Computed values

Q: What does r²SCAN+rVV10 give for ordered In0.5Ga0.5As (space group I-42d)?
A: The vibrational entropy S_vib at T = 50 K is 9.6 J/(mol K), the vibrational entropy S_vib at T = 100 K is 25.8 J/(mol K), the vibrational entropy S_vib at T = 200 K is 52.4 J/(mol K), the vibrational entropy S_vib at T = 298 K is 70.6 J/(mol K), the vibrational entropy S_vib at T = 600 K is 104.2 J/(mol K) and the vibrational entropy S_vib at T = 1000 K is 129.6 J/(mol K).

Task: estimate the r2SCAN result for potassium bisulfide (KSH) (space group P2_1/m).
Answer: vibrational entropy S_vib at T = 50 K 12.9 J/(mol K), vibrational entropy S_vib at T = 100 K 36.3 J/(mol K), vibrational entropy S_vib at T = 200 K 71.1 J/(mol K), vibrational entropy S_vib at T = 298 K 94.8 J/(mol K), vibrational entropy S_vib at T = 600 K 139.5 J/(mol K) and vibrational entropy S_vib at T = 1000 K 173.7 J/(mol K)

Task: estimate the r²SCAN+rVV10 result for NbSe2Br2 (space group C2/m).
Answer: vibrational entropy S_vib at T = 50 K 24.5 J/(mol K), vibrational entropy S_vib at T = 100 K 67.5 J/(mol K), vibrational entropy S_vib at T = 200 K 135.5 J/(mol K), vibrational entropy S_vib at T = 298 K 181.0 J/(mol K), vibrational entropy S_vib at T = 600 K 265.0 J/(mol K) and vibrational entropy S_vib at T = 1000 K 328.5 J/(mol K)

Q: What does r2SCAN give for KGaPH (space group P3m1)?
A: The vibrational entropy S_vib at T = 50 K is 12.0 J/(mol K), the vibrational entropy S_vib at T = 100 K is 36.0 J/(mol K), the vibrational entropy S_vib at T = 200 K is 74.8 J/(mol K), the vibrational entropy S_vib at T = 298 K is 102.8 J/(mol K), the vibrational entropy S_vib at T = 600 K is 160.4 J/(mol K) and the vibrational entropy S_vib at T = 1000 K is 207.6 J/(mol K).

Task: estimate the r2SCAN result for Ca2(CN2)F2 (space group P-3m1).
Answer: vibrational entropy S_vib at T = 50 K 5.6 J/(mol K), vibrational entropy S_vib at T = 100 K 29.4 J/(mol K), vibrational entropy S_vib at T = 200 K 88.9 J/(mol K), vibrational entropy S_vib at T = 298 K 137.9 J/(mol K), vibrational entropy S_vib at T = 600 K 239.4 J/(mol K) and vibrational entropy S_vib at T = 1000 K 322.0 J/(mol K)

Q: What does r²SCAN+rVV10 give for AgCuInGaTe4 (space group I-4)?
A: The vibrational entropy S_vib at T = 50 K is 67.2 J/(mol K), the vibrational entropy S_vib at T = 100 K is 153.6 J/(mol K), the vibrational entropy S_vib at T = 200 K is 273.6 J/(mol K), the vibrational entropy S_vib at T = 298 K is 349.6 J/(mol K), the vibrational entropy S_vib at T = 600 K is 486.4 J/(mol K) and the vibrational entropy S_vib at T = 1000 K is 588.0 J/(mol K).

Q: What does r²SCAN+U give for V2(SO4)3 (space group C2/c)?
A: The vibrational entropy S_vib at T = 50 K is 17 J/(mol K), the vibrational entropy S_vib at T = 100 K is 66 J/(mol K), the vibrational entropy S_vib at T = 200 K is 172 J/(mol K), the vibrational entropy S_vib at T = 298 K is 267 J/(mol K), the vibrational entropy S_vib at T = 600 K is 488 J/(mol K) and the vibrational entropy S_vib at T = 1000 K is 682 J/(mol K).

Task: estimate the r2SCAN result for brown phase BaNd2CuO5.
Answer: vibrational entropy S_vib at T = 50 K 18.0 J/(mol K), vibrational entropy S_vib at T = 100 K 65.7 J/(mol K), vibrational entropy S_vib at T = 200 K 157.5 J/(mol K), vibrational entropy S_vib at T = 298 K 228.6 J/(mol K), vibrational entropy S_vib at T = 600 K 371.7 J/(mol K) and vibrational entropy S_vib at T = 1000 K 483.3 J/(mol K)